- MgAl8 (space group I4/mmm, #139): r²SCAN bulk modulus 83 GPa
- MnNi9Ga2 (space group P4/mmm, #123): r²SCAN bulk modulus 195 GPa
- CaGa2TiO6 (space group R3, #146): MACE-MPA-0 (machine-learned potential) bulk modulus 154 GPa
- C8H (space group P-3m1, #164): r2SCAN+rVV10 bulk modulus 181 GPa
- MnAl6Si2 (space group P-62m, #189): PBEsol bulk modulus 104 GPa
- Ca4Pd (space group I41/amd, #141): r²SCAN bulk modulus 25 GPa
- Sc2HfNi4Ge4 (space group Immm, #71): r²SCAN bulk modulus 150 GPa
- Ta6Mo2W3Co (space group Immm, #71): PBEsol bulk modulus 252 GPa
- TiZnCd2 (space group P4/mmm, #123), on the lattice of TiZnIn2: PBEsol bulk modulus 80 GPa
- HfRuCoAl (space group F-43m, #216): PBEsol bulk modulus 205 GPa
- BaVO3 (space group P63/mmc, #194): r²SCAN bulk modulus 137 GPa
- CuNi2In (space group I-4m2, #119): SevenNet-l3i5 (machine-learned potential) bulk modulus 135 GPa
- alpha-uranium(VI) oxide (space group P-3m1, #164): r²SCAN bulk modulus 187 GPa
- ZrTiRh (space group P4/nmm, #129): PBEsol bulk modulus 159 GPa
- YHf2Rh3 (space group P4/mmm, #123): r²SCAN bulk modulus 149 GPa
- Sc4As3S (space group Cmmm, #65): r²SCAN bulk modulus 95 GPa
- barium hexafluoroplumbate (space group R-3, #148): PET-MAD-S 1.6 (machine-learned potential) bulk modulus 42 GPa
- KLi2VS4 (space group I-42m): r²SCAN bulk modulus 29 GPa
- CaSO2 (space group Aea2, #41): PBEsol bulk modulus 66 GPa
- L21 Ni2NbGa: r²SCAN bulk modulus 203 GPa
- CaLaMnCrO6 (space group Pc, #7): r2SCAN+U bulk modulus 192 GPa
- ZrNi2Rh (space group P4/mmm): r²SCAN bulk modulus 196 GPa
- LaPt2SnSi (space group P4/nmm, #129): r²SCAN bulk modulus 132 GPa
- MgPd2Cu (space group P4/mmm, #123): r²SCAN bulk modulus 136 GPa